At the HSE06 + SOC level, electron carriers in Ba8HfTi7O24 [I4mm, no. 107] shows a thermopower S with 1e+18 carriers/cm³ at 900 K of -623 μV/K, a thermopower S with 1e+19 carriers/cm³ at 900 K of -424 μV/K, a thermopower S with 1e+20 carriers/cm³ at 900 K of -228 μV/K and a thermopower S with 1e+21 carriers/cm³ at 900 K of -77 μV/K. At the DFT (r2SCAN) level, Hf2Pd9Sb [P4/mmm, no. 123] shows an imaginary part of the dielectric constant due to interband transitions at 3 eV of 19 and an imaginary part of the dielectric constant due to interband transitions at 5 eV of 8.0. According to HSE06 + SOC, p-type conduction in elpasolite Cs2KYF6 (remark: The holes are so heavy that they may hop rather than move in bands, which the calculation assumes) has a thermopower S with 1e+18 carriers/cm³ at 300 K of 868 μV/K, a thermopower S with 1e+19 carriers/cm³ at 300 K of 670 μV/K, a thermopower S with 1e+20 carriers/cm³ at 300 K of 472 μV/K and a thermopower S with 1e+21 carriers/cm³ at 300 K of 274 μV/K. According to DFT (r2SCAN), alpha-sodium metathioantimonite has a DOS effective mass md* of the conduction band of 1.9 m_0, a conduction band effective density of states Nc at 300 K of 6.6e+19 per cm³, an energy distance from the lowest conduction band to the next of 0.00 eV, a hole effective mass mh* of 0.41 m_0, a hole DOS effective mass of 0.43 m_0 and a 300 K effective density of valence-band states NV of 7.1e+18 per cm³. At the DFT (r2SCAN) level, Pd9ZnBi2 [P4/mmm, no. 123] shows a smallest palladium–palladium separation d_min of 2.73 angstrom, a dNN(Pd–Zn) of 2.73 angstrom and a dNN(Pd–Bi) of 2.83 angstrom. At the r²SCAN with HSE06 band edges level, Cr on Cu's site in Cu2CdSiTeSe3 [Cm] shows a (0/+) charge transition level above the VBM of 0.78 eV and a (0/+) charge transition level below the CBM of 0.60 eV. At the r²SCAN+D3(BJ) level, a 2D sheet of cadmium(II) chloride [R-3m, no. 166] (2 ML) shows a cleaving energy of 0.20 J/m^2. According to LC-ωPBE, CaHgCl2 [R-3m, no. 166] has a computed smallest valence-to-conduction band gap at the same k-point of 8.178 eV. According to DFT (r2SCAN), La5Ru2Ir [I4/mcm] has an imaginary part of the dielectric constant due to interband transitions at 0.5 eV of 79, an imaginary part of the dielectric constant due to interband transitions at 0.75 eV of 59, an imaginary part of the dielectric constant due to interband transitions at 1 eV of 46, an imaginary part of the dielectric constant due to interband transitions at 1.25 eV of 39, an imaginary part of the dielectric constant due to interband transitions at 1.5 eV of 36 and an imaginary part of the dielectric constant due to interband transitions at 2 eV of 26. According to HISS, the (100) surface of Fr5AuBr4 [I4/mmm] (7.8 Å film) has a computed bandgap of 2.50 eV. At the DFT (r2SCAN) level, YMn2Ga4 [I4/mmm, no. 139] shows a maximum spin moment within an atomic sphere of 3.44 μ_B. At the DFT (r2SCAN) level, Pa2CH2 [P-3m1, no. 164] shows an imaginary part of the dielectric constant due to interband transitions at 0.5 eV of 49, an imaginary part of the dielectric constant due to interband transitions at 0.75 eV of 35, an imaginary part of the dielectric constant due to interband transitions at 1 eV of 27, an imaginary part of the dielectric constant due to interband transitions at 1.25 eV of 18, an imaginary part of the dielectric constant due to interband transitions at 1.5 eV of 15 and an imaginary part of the dielectric constant due to interband transitions at 2 eV of 11. At the DFT (r2SCAN) level, CaIrIn [P-62m, no. 189] shows a ρ × λ (worst axis) of 21.9 ×10⁻¹⁶ Ω m². At the DFT (r2SCAN) level, silver metaborate [I-42d, no. 122] shows a total (electronic + ionic) dielectric constant of 11.8. According to DFT (r2SCAN), Mg2CuGa8 [P4/mmm, no. 123] has an elastic modulus c11 of 92.7 GPa, an elastic modulus c12 of 38.2 GPa, an elastic modulus c13 of 58.1 GPa, an elastic modulus c33 of 79.1 GPa, an elastic modulus c44 of 9.9 GPa and an elastic modulus c66 of 10.6 GPa. At the DFT (r2SCAN) level, La3Cu2In3 [P-62m, no. 189] shows an average Bader volume of La of 24.3 Å3, an average Bader volume of Cu of 21.9 Å3 and an average Bader volume of In of 31.0 Å3.